Calculated properties

Crystal & Symmetry & System & Functional & Remark & Result & experiment \\
\hline
YCrOTe2 & C2/m, monoclinic & - & r2SCAN meta-GGA & - & DOS at EF 0.23 per eV per atom & - \\
amorphous In2O3 & - & Se on O's site & HSE06 hybrid DFT & this method missed its lab check; a learned potential made the glass & trap level σ over sites (vertical transition +1 → +2, energies from Ev) 0.16 eV; trap level σ over sites (vertical transition 0 → +1, energies from Ev) 0.16 eV & - \\
Na3Cu(CO3)(PO4) & P21/m & - & r2SCAN meta-GGA & - & heat of formation -1.95 eV per atom & - \\
SnCl2·2H2O & P21/c, monoclinic & - & r²SCAN+rVV10 & - & energy above the hull (EAH) 0.0 meV atom⁻¹; cohesive energy (E_coh) 3.48 eV per atom; density ρ 2.92 g/cm3; ΔHf (incl. SOC) -1.133 eV per atom & density 2.71 g/cm³ (monoclinic, 298 K), formation enthalpy -921.3 kJ/mol for SnCl2(H2O)2 (298 K) \\
Zn9Ga4Te11 (zinc gallium telluride) & Pmm2, orthorhombic & (100) slab & r²SCAN+rVV10 & - & surface formation energy 0.48 J/m² & - \\
intermetallic TiRh6In5 & Cmmm, orthorhombic & - & r2SCAN meta-GGA & - & principal EFG component Vzz at the Ti site -0.29 ×10²¹ V/m²; EFG asymmetry (Ti) 0.94; magnitude of e²qQ/h at the Ti site 1.73 MHz; highest ν_NQR(Ti) 0.335 MHz & - \\
InSiTe3 & C2/m & - & HSE06 with spin–orbit coupling & - & intrinsic thermopower at 600 K with a scattering rate proportional to the density of states 372 uV/K; intrinsic thermopower at 900 K with a scattering rate proportional to the density of states 108 uV/K & - \\
Ge3Si13 & P1, triclinic & F interstitial (F_i) & r2SCAN meta-GGA & - & change in cell volume induced by one extra fluorine atom 11.6 Å³; change in total magnetization of the cell upon insertion of one F atom 0.00 Bohr magnetons & - \\